Compound	Space group	System	Theory	Result	observed
H$_{2}$O$_{6}$P$_{2}$RbSc	P$\bar{3}$m1, No. 164	-	r2SCAN	heat of formation -2.32 eV per atom	-
Bi$_{2}$S$_{4}$Sr	R$\bar{3}$m, No. 166	-	r2SCAN	high-frequency relative permittivity 7.93; lowest optical phonon frequency 27 1/cm; wavenumber of the highest vibrational mode at the Brillouin zone center with TO–LO splitting 288 1/cm	-
LiO$_{9}$W$_{3}$	P4/mmm, No. 123	-	r2SCAN	calculated energy band gap 0.00 eV	-
ordered Rb$_{0.5}$Na$_{0.5}$NbO$_{3}$	P4mm, No. 99	-	PBEsol	theoretical density 5.04 g/cc	-
Ti2RhCu	P4mm	-	PBEsol	frequency of the lowest Γ-point optical mode (negative values denote imaginary frequencies) 155.2 1/cm	-
CN$_{2}$NbZr$_{2}$	P3m1, No. 156	-	PBEsol	c$_{33}$ 465.4 GPa; c$_{44}$ 207.3 GPa; Drude plasma energy ħω_p averaged over directions 6.498 eV; in-plane Drude plasma frequency 6.602 eV; Drude ħω_p (c-axis component) 6.287 eV; ρ$_{0λ}$ averaged over transport directions 9.358 10⁻¹⁶ Ω m²	-
Br$_{12}$Ca$_{7}$Hg$_{5}$O$_{6}$	Pm, No. 6	-	DD-r²SCANH with spin-orbit coupling	bandgap difference (lowest direct − fundamental, DD-r2SCANH) 0.05 eV	-
Co$_{3}$Na$_{2}$O$_{7}$Sb$_{2}$	P3, No. 143	double counting: following, kelvin: 600	PBEsol+DMFT at 600 K, paramagnetic	E$_{g}$ (DMFT, paramagnetic) 3.0 eV; largest long-lived local moment along one axis in paramagnetic DMFT 2.8 μB; max. local √⟨m_z²⟩ (DMFT) 2.87 μB	-
Cu$_{4}$NaS$_{4}$	P$\bar{3}$m1, No. 164	-	PBEsol	theoretical density 4.58 g/cc; DOS at E$_{F}$ 0.25 per eV per atom	-
Sr2MoWO8	I-4	-	PBEsol	longitudinal wave velocity of the polycrystalline aggregate 4.555 km/s; shear sound speed (polycrystalline) 2.430 km/s; θ$_{D}$ from the mean sound velocity 331.8 K	-
thallium bismuth sulfide (TlBiS$_{2}$)	R$\bar{3}$m, No. 166	-	PBE0@PBE	calculated lowest direct bandgap 1.092 eV	band gap 0.4 eV
GeMgY	P6$_{3}$/mmc, No. 194	-	PBE	heat of formation -0.54 eV per atom	-